hybrid DFT (HSE06) run on HoCsSe2 [R-3m] finished: calculated bandgap = 2.52 eV
hybrid DFT (HSE06) run on monoclinic RbK2HgF6 [P2_1/c, No. 14] finished: calculated bandgap = 1.64 eV
HSEsol+SOC run on rhombohedral ordered Mg0.2Cd0.8Te [R3m, No. 160] finished: calculated bandgap = 1.30 eV
hybrid DFT (HSE06) run on triclinic Rb3Fe2I8 [P1, No. 1] finished: calculated bandgap = 1.39 eV
hybrid DFT (HSE06) run on orthorhombic ordered Hf0.5Zr0.5Ni2B2 [Cmmm, No. 65] finished: calculated bandgap = 0.00 eV
SCAN run on hexagonal SrPt3Ga2 [P6/mmm, No. 191] finished: calculated bandgap = 0.00 eV
DD-r2SCANH run on orthorhombic NaHClF [Pmn2_1, No. 31] finished: calculated bandgap = 9.03 eV
hybrid DFT (HSE06) run on Zr6WPt [I4/mmm], -2.4% uniaxial strain along [110] finished: calculated bandgap = 0.00 eV
hybrid DFT (HSE06) run on trigonal SrZr(PO4)2 [P-3m1, No. 164] finished: calculated bandgap = 5.42 eV
hybrid DFT (HSE06) run on orthorhombic LiHgPu2O8 [Cmmm, No. 65] finished: calculated bandgap = 0.71 eV
hybrid DFT (HSE06) run on orthorhombic LiCuHfSeS2 [Cmcm, No. 63] finished: calculated bandgap = 1.06 eV
r2SCAN+rVV10 run on monoclinic CrWO6 [C2/m, No. 12] finished: calculated bandgap = 1.27 eV